Calculated properties

With PBEsol+DMFT, we obtain for NbZn2Ga (#123) an electronic heat capacity coefficient γ of 2.176 mJ/(mol K²).
With r2SCAN+rVV10, we obtain for amorphous As5Te78S11Se6 (remark: a learned potential made the glass) a vibrational entropy at 300 K of 5.89 k_B per atom and a zero-point energy of 19.5 meV/atom.